First-principles data

| formula | space group | theory | silver 4d occupation number per atom | occupied Ag 4d band center relative to the Fermi level [eV] | copper 3d occupation number per atom | occupied Cu 3d band center relative to the Fermi level [eV] | sulfur 3p occupation number per atom | occupied S 3p band center relative to the Fermi level [eV] |
|---|---|---|---|---|---|---|---|---|
| Ag₆CuS₄ | No. 5 | r2SCAN | 9.8 | -3.85 | 9.7 | -2.34 | 4.9 | -3.26 |